Computed values

Q: What does r²SCANh give for Cs$_2$F$_5$V in P4/mmm?
A: The formation enthalpy is -3.34 eV/atom.

Q: What does r²SCAN give for Ag$_2$F$_6$Y in C2/m?
A: The silver 4d occupation number per atom is 9.6, the mean energy of the filled silver 4d states measured from the valence band edge is -1.55 eV, the yttrium 4d occupation number per atom is 0.9, the mean energy of the filled yttrium 4d states measured from the valence band edge is -4.26 eV, the fluorine 2p occupation number per atom is 5.6 and the mean energy of the filled fluorine 2p states measured from the valence band edge is -3.56 eV.

Q: What does r²SCAN give for Hf3Ru2Zn in P4/mmm?
A: The average QTAIM charge of Hf is 1.46 e, the average QTAIM charge of Ru is -1.66 e and the average QTAIM charge of Zn is -1.06 e.

Task: estimate the r²SCAN result for MoSi2-type Ti$_2$Zn(001) surface in I4/mmm.
Answer: surface formation energy 1.79 J m⁻²

Task: estimate the r²SCAN result for the (100) surface of ZnAl4O7 in C2/c (ending in half a plane of ZnO over AlO2, from the bulk band edges).
Answer: CBM depth below vacuum 2.89 eV

Q: What does HSE give for AcCe$_2$Cs$_3$Se$_6$ in C2/m?
A: The calculated direct gap E$_g$^dir is 3.19 eV.

Q: What does SevenNet-0 (machine-learned potential) give for CrLa$_2$MoO$_8$ in C2?
A: The mean atomic volume is 13.9 Å^3/atom.

Task: estimate the r²SCAN + spin-orbit coupling result for free holes in AsGeP in P2$_1$ (remark: The undoped crystal's own electrons and holes change the coefficient by 10 μV/K or more up to 10¹⁸ per cm³ at 900 K, and the second set's often at heavier doping and lower temperature too. Those values hang on the gap, and on giving electrons and holes the same relaxation time. r2SCAN usually makes a gap too narrow. HSE06 gives these bands a gap of 1.42 eV).
Answer: Seebeck coefficient α for a doping density of 1e+18/cm³ at 300 K 527 uV/K, Seebeck coefficient α for a doping density of 1e+19/cm³ at 300 K 335 uV/K, Seebeck coefficient α for a doping density of 1e+20/cm³ at 300 K 171 uV/K and Seebeck coefficient α for a doping density of 1e+21/cm³ at 300 K 54 uV/K

Q: What does r²SCAN give for Na$_2$Mg$_3$(SO$_4$)$_3$(OH)$_2$·4H$_2$O in Cmc2$_1$?
A: The electron effective mass along b is 0.55 m₀, the conduction-band effective mass along a is 0.55 m₀ and the c-axis electron effective mass is 0.56 m₀.

Task: estimate the r²SCAN result for Ca$_3$Ga$_9$Pt$_2$ in Immm.
Answer: volume-normalized absorption cross section of a small nanosphere in water (400–700 nm) 15 μm²/μm³ and volume-normalized absorption cross section of a small nanosphere in water (700–1350 nm) 4.2 μm²/μm³

Q: What does r²SCAN give for Ga$_2$Rh$_3$Zn in P4/mmm?
A: The mean atomic volume is 13.4 Å^3/atom.

Task: estimate the r²SCAN+rVV10 result for As$_3$In$_4$Sb in P$\bar{4}$3m.
Answer: formation enthalpy -0.30 eV/atom

Task: estimate the r²SCAN result for LiPt8Cu15 in Fmmm.
Answer: modulus of rigidity 61 GPa and Young modulus 165 GPa

Q: What does r²SCAN+rVV10 give for ClI$_4$Np in I4/m?
A: The ⟨V$_{Bader}$⟩(Np) is 19.8 Å^3, the ⟨V$_{Bader}$⟩(I) is 48.4 Å^3 and the ⟨V$_{Bader}$⟩(Cl) is 31.9 Å^3.

Q: What does r²SCAN+rVV10 give for C$_{12}$H$_8$CoCuN$_8$O$_4$ in C2/c?
A: The d$_{NN}$(Co–N) is 2.08 angstrom.

Task: estimate the HSE result for $\mathrm{Mo_{W}}$ in non-crystalline W$_{25}$O$_{75}$ (at.%) (remark: this method missed its lab check; a learned potential made the glass).
Answer: standard deviation over sites of the vertical charge transition level above the VBM, charge +1 to 0 0.36 eV and standard deviation over sites of the vertical charge transition level above the VBM, charge -1 to 0 0.24 eV

Q: What does r²SCAN give for Hf$_4$Ru$_5$V in P4/mmm?
A: The d$_{NN}$(V–Ru) is 2.68 angstrom and the d$_{NN}$(Hf–Ru) is 2.77 angstrom.

Task: estimate the r²SCAN result for indium orthoniobate in C2/m (at a temperature of 300 K).
Answer: cubic force at classical thermal amplitudes (% of harmonic) 14, four-phonon percentage of the total scattering rate of heat-carrying phonons 8 and tunnelling contribution as a percentage of thermal conductivity 6

Task: estimate the r²SCAN result for non-crystalline (Al$_2$O$_3$)$_{0.214}$(GeO$_2$)$_{0.364}$(SiO$_2$)$_{0.338}$(La$_2$O$_3$)$_{0.084}$ (remark: a learned potential made the glass).
Answer: static dielectric constant 8.800

Q: What does r²SCAN give for CaF$_8$Y$_2$ in Cm?
A: The C$_{11}$ is 177 GPa, the C$_{12}$ is 41.2 GPa, the C$_{13}$ is 27.9 GPa, the C$_{22}$ is 179 GPa, the C$_{23}$ is 46.4 GPa and the C$_{33}$ is 134 GPa.

Q: What does r²SCAN + spin-orbit coupling give for free holes in tantalum(IV) oxide in Pbca (remark: The undoped crystal's own electrons and holes change the coefficient by 10 μV/K or more up to 10²¹ per cm³ at 300 K, up to 10²¹ at 600 K and up to 10²¹ at 900 K, and the second set's often at heavier doping and lower temperature too. Those values, of which some even have their sign reversed, hang on the overlap, and on giving electrons and holes the same relaxation time. r2SCAN can close a real gap)?
A: The Seebeck coefficient α for a doping density of 1e+18/cm³ at 300 K is -29 uV/K, the Seebeck coefficient α for a doping density of 1e+19/cm³ at 300 K is -22 uV/K, the Seebeck coefficient α for a doping density of 1e+20/cm³ at 300 K is 52 uV/K and the Seebeck coefficient α for a doping density of 1e+21/cm³ at 300 K is 141 uV/K.

Task: estimate the r²SCAN result for CaGeIrO$_5$ in C2/c.
Answer: E_above_hull 50 meV per atom, atomisation energy per atom 5.30 eV/atom, calculated density 6.60 g/cc and SOC-corrected formation energy -1.909 eV/atom

Task: estimate the r²SCAN result for BaGa$_{12}$Pt$_6$ in R$\bar{3}$m.
Answer: η of the EFG at Ba 0.00

Q: What does r²SCAN give for GaNiPdZn in P4mm?
A: The d$_{NN}$(Ni–Ga) is 2.46 angstrom, the d$_{NN}$(Ni–Zn) is 2.52 angstrom and the d$_{NN}$(Pd–Ga) is 2.63 angstrom.

Q: What does r²SCAN give for NpO$_4$Pr in R$\bar{3}$m (remark: 4f levels left out)?
A: The E_above_hull is 0.0 meV per atom, the calculated density is 8.94 g/cc and the net magnetic moment excluding 4f moments is 2 μB per formula unit.

Q: What does r²SCAN+rVV10 with HSE06 band edges give for Fm-3m Ac(111) on Pnma YF3(101) (remark: this method failed a lab check: a barrier's change between two metals on one substrate)?
A: The n-SBH is 2.15 eV and the p-SBH is 8.16 eV.

Q: What does r²SCAN+U shifted to the HSE06 gap give for CrF$_6$Na in P$\bar{1}$?
A: The refractive index extrapolated to infinite wavelength is 1.65, the ion-clamped dielectric constant is 2.74, the refractive index at 589 nm is 1.71, the long-wavelength birefringence is 0.026, the birefringence (λ = 589 nm) is 0.034 and the Abbe number V$_d$ is 14.

Task: estimate the GGA-PBEsol result for $\mathrm{Pd_{Pt}}$ in FePtRuV in Pmmm (1 out of 8) (remark: doubtful).
Answer: substitutional energy 0.73 eV

Q: What does r²SCAN+rVV10 and r²SCAN give for KP in P212121?
A: The Froehlich coupling parameter of the electron polaron is 1.81, the electron polaron stabilization energy is 36 meV, the polaron mass for electrons is 0.91 m₀, the hole Fröhlich parameter α$_h$ is 2.58, the E$_b$ (hole polaron) is 52 meV and the hole effective mass including the polaron correction is 2.2 m₀.

Q: What does r²SCAN+U give for lithium iron(II) phosphate in Pnma?
A: The ΔE to next VB (same spin) is 0.00 eV.

Q: What does r²SCAN+rVV10 give for HgK$_2$O$_2$(110) surface in I4/mmm?
A: The surface electron affinity (semilocal DFT) is 1.97 eV and the surface ionisation potential from a semi-local functional is 4.36 eV.

Task: estimate the r²SCAN+U shifted to the HSE06 gap result for NaVF4 in P21/c.
Answer: refractive index extrapolated to infinite wavelength 1.48, ion-clamped dielectric constant 2.18, refractive index at 589 nm 1.49, long-wavelength birefringence 0.060, birefringence (λ = 589 nm) 0.068 and Abbe number V$_d$ 42